Compound	Symmetry	Functional	Remark	Result
monoclinic NbOI2 (niobium oxydiiodide)	C2	r2SCAN+SOC	The undoped crystal's own electrons and holes change the coefficient by 10 μV/K or more up to 10¹⁹ per cm³ at 900 K, and the second set's often at heavier doping and lower temperature too. Those values, of which some even have their sign reversed, hang on the gap, and on giving electrons and holes the same relaxation time. r2SCAN usually makes a gap too narrow. HSE06 gives these bands a gap of 1.61 eV	Seebeck coefficient S (undoped, DOS scattering, 600 K) -728 uV/K; Seebeck coefficient S (undoped, DOS scattering, 900 K) -544 uV/K
ZrNb3O6	R-3	r2SCAN+SOC	The undoped crystal's own electrons and holes change the coefficient by 10 μV/K or more up to 10¹⁸ per cm³ at 900 K, and the second set's often at heavier doping and lower temperature too. Those values hang on the gap, and on giving electrons and holes the same relaxation time. r2SCAN usually makes a gap too narrow. HSE06 gives these bands a gap of 1.93 eV	Seebeck coefficient S (undoped, DOS scattering, 600 K) 745 uV/K; Seebeck coefficient S (undoped, DOS scattering, 900 K) 431 uV/K
hexagonal NaAuTe	P63/mmc	r2SCAN+SOC	The undoped crystal's own electrons and holes change the coefficient by 10 μV/K or more up to 10²⁰ per cm³ at 300 K, up to 10²⁰ at 600 K and up to 10²⁰ at 900 K, and the second set's often at heavier doping and lower temperature too. Those values, of which some even have their sign reversed, hang on the overlap, and on giving electrons and holes the same relaxation time. r2SCAN can close a real gap	Seebeck coefficient S (undoped, DOS scattering, 300 K) -104 uV/K; Seebeck coefficient S (undoped, DOS scattering, 600 K) -93 uV/K; Seebeck coefficient S (undoped, DOS scattering, 900 K) -80 uV/K
monoclinic FePSe	P21/c	r2SCAN+SOC	The undoped crystal's own electrons and holes change the coefficient by 10 μV/K or more up to 10¹⁸ per cm³ at 300 K, up to 10²⁰ at 600 K and up to 10²⁰ at 900 K, and the second set's often at heavier doping and lower temperature too. Those values, of which some even have their sign reversed, hang on the gap, and on giving electrons and holes the same relaxation time. r2SCAN usually makes a gap too narrow. HSE06 gives these bands a gap of 0.94 eV	Seebeck coefficient S (undoped, DOS scattering, 300 K) 224 uV/K; Seebeck coefficient S (undoped, DOS scattering, 600 K) 77 uV/K; Seebeck coefficient S (undoped, DOS scattering, 900 K) 9 uV/K
rhombohedral CdSnAsP	R3m	r2SCAN+SOC	The undoped crystal's own electrons and holes change the coefficient by 10 μV/K or more up to 10²⁰ per cm³ at 300 K, up to 10²⁰ at 600 K and up to 10²⁰ at 900 K, and the second set's often at heavier doping and lower temperature too. Those values, of which some even have their sign reversed, hang on the overlap, and on giving electrons and holes the same relaxation time. r2SCAN can close a real gap. HSE06 gives these bands a gap of 0.05 eV	Seebeck coefficient S (undoped, DOS scattering, 300 K) -101 uV/K; Seebeck coefficient S (undoped, DOS scattering, 600 K) -99 uV/K; Seebeck coefficient S (undoped, DOS scattering, 900 K) -85 uV/K
Ag2BiScS4	P2/m	r2SCAN+SOC	The undoped crystal's own electrons and holes change the coefficient by 10 μV/K or more up to 10¹⁸ per cm³ at 900 K, and the second set's often at heavier doping and lower temperature too. Those values hang on the gap, and on giving electrons and holes the same relaxation time. r2SCAN usually makes a gap too narrow. HSE06 gives these bands a gap of 1.15 eV	Seebeck coefficient S (undoped, DOS scattering, 600 K) 524 uV/K; Seebeck coefficient S (undoped, DOS scattering, 900 K) 365 uV/K
monoclinic Zn2Ge2As3P	C2	r2SCAN+SOC	The undoped crystal's own electrons and holes change the coefficient by 10 μV/K or more up to 10¹⁸ per cm³ at 900 K, and the second set's often at heavier doping and lower temperature too. Those values hang on the gap, and on giving electrons and holes the same relaxation time. r2SCAN usually makes a gap too narrow. HSE06 gives these bands a gap of 1.30 eV	Seebeck coefficient S (undoped, DOS scattering, 600 K) -677 uV/K; Seebeck coefficient S (undoped, DOS scattering, 900 K) -427 uV/K
LiBa2Si3	Fddd	HSE06+SOC	-	Seebeck coefficient S (undoped, DOS scattering, 300 K) -384 uV/K; Seebeck coefficient S (undoped, DOS scattering, 600 K) -69 uV/K
orthorhombic Ir2S3 (diiridium trisulfide)	Pbcn	r2SCAN+SOC	The undoped crystal's own electrons and holes change the coefficient by 10 μV/K or more up to 10¹⁸ per cm³ at 900 K, and the second set's often at heavier doping and lower temperature too. Those values hang on the gap, and on giving electrons and holes the same relaxation time. r2SCAN usually makes a gap too narrow	Seebeck coefficient S (undoped, DOS scattering, 600 K) 752 uV/K; Seebeck coefficient S (undoped, DOS scattering, 900 K) 488 uV/K
orthorhombic Cd2OS	Cmc21	r2SCAN+SOC	The undoped crystal's own electrons and holes change the coefficient by 10 μV/K or more up to 10¹⁸ per cm³ at 600 K and up to 10¹⁹ at 900 K, and the second set's often at heavier doping and lower temperature too. Those values, of which some even have their sign reversed, hang on the gap, and on giving electrons and holes the same relaxation time. r2SCAN usually makes a gap too narrow. HSE06 gives these bands a gap of 1.06 eV	Seebeck coefficient S (undoped, DOS scattering, 300 K) -750 uV/K; Seebeck coefficient S (undoped, DOS scattering, 600 K) -355 uV/K; Seebeck coefficient S (undoped, DOS scattering, 900 K) -230 uV/K
trigonal Rb2PdC2	P-3m1	r2SCAN+SOC	-	Seebeck coefficient S (undoped, DOS scattering, 900 K) -695 uV/K
Cd2SnSiAs4	I-4	HSE06+SOC	-	Seebeck coefficient S (undoped, DOS scattering, 600 K) -730 uV/K; Seebeck coefficient S (undoped, DOS scattering, 900 K) -472 uV/K